1. Nb3 Rh4 Zn1 (space group Pmma): DFT (r2SCAN) per-atom electron population of the occupied Nb(4d) states 4.2, Nb 4d-band center vs. E$_{F}$ (occupied states) -2.76 eV, per-atom electron population of the occupied Rh(4d) states 8.3, Rh 4d-band center vs. E$_{F}$ (occupied states) -3.05 eV, per-atom electron population of the occupied Zn(3d) states 9.9, Zn 3d-band center vs. E$_{F}$ (occupied states) -7.43 eV
2. Y6GeSi2Te3 (space group C2/m): r2SCAN+rVV10 mean atomic volume 27.3 Å3/atom
3. Ge1 Ni6 Se2 (space group I4mm): DFT (r2SCAN) per-atom electron population of the occupied Ni(3d) states 8.9, Ni 3d-band center vs. E$_{F}$ (occupied states) -2.10 eV, per-atom electron population of the occupied Ge(4s) states 1.5, Ge 4s-band center vs. E$_{F}$ (occupied states) -10.27 eV, per-atom electron population of the occupied Ge(4p) states 3.1, Ge 4p-band center vs. E$_{F}$ (occupied states) -5.08 eV
4. Br3 In1 Mn1 (space group Pnma): hybrid DFT (HSE06) calculated band gap 2.46 eV
5. Ni1 Si1 Y1 (space group Pnma): DFT (r2SCAN) frequency of the highest phonon mode 342 cm⁻¹, average phonon wavenumber 191 cm⁻¹, equivalent Debye temperature for the first phonon frequency moment 366 K, maximum phonon gap 40 cm⁻¹, energy of zero-point lattice vibrations 35.5 meV/atom, c$_{V}$(298 K) 0.393 kJ/(kg K)
6. Ga1 La2 Ni1 (space group P2$_{1}$/m): revTPSS formation energy per atom -0.40 eV/atom
7. AgScTe2 (space group P-3m1): r2SCAN + spin-orbit coupling (remark: The undoped crystal's own electrons and holes change the coefficient by 10 μV/K or more up to 10¹⁸ per cm³ at 300 K, up to 10¹⁹ at 600 K and up to 10²⁰ at 900 K, and the second set's often at heavier doping and lower temperature too. Those values hang on the gap, and on giving electrons and holes the same relaxation time. r2SCAN usually makes a gap too narrow. HSE06 gives these bands a gap of 0.52 eV) thermopower S (undoped, T = 300 K) 105 μV K⁻¹, thermopower S (undoped, T = 600 K) 44 μV K⁻¹, thermopower S (undoped, T = 900 K) 29 μV K⁻¹
8. Mo3 Se6 Te2 W1 (space group P3m1): HSE06 + spin-orbit coupling thermoelectric power of the undoped crystal parallel to the a axis at 600 K -175 μV K⁻¹, thermoelectric power of the undoped crystal parallel to the a axis at 900 K -161 μV K⁻¹